DFT results

PtCr2O8 [C2/m, no. 12] by r²SCAN+rVV10, harmonic -> ratio of the lowest phonon gap's upper edge to its lower (1 if there is no gap) by r2SCAN 1.04, zero-point energy by r2SCAN 81.3 meV per atom, vibrational entropy at 298 K by r2SCAN 202 J/(mol K)